HfCuSi [Pnma] by DFT (r2SCAN) → mean energy of a set of vacancies 2.01 eV
FeCuAl [P4/nmm] by DFT (r2SCAN) → mean energy of a set of vacancies 1.12 eV
LaCu4 [I-4m2] by DFT (r2SCAN) → mean energy of a set of vacancies 0.95 eV
YCu2Zn9 [I41/amd] by DFT (r2SCAN) → mean energy of a set of vacancies 1.31 eV
Ti2GeSi [P21/m] by DFT (r2SCAN) → mean energy of a set of vacancies 1.95 eV
Y2NiBi4 [P-4m2] by r2SCAN+rVV10 → mean energy of a set of vacancies 0.90 eV
LaIn4 [Cmmm] by DFT (r2SCAN) → mean energy of a set of vacancies 0.67 eV
MgZr3Al3 [P-6m2] by DFT (r2SCAN) → mean energy of a set of vacancies 2.09 eV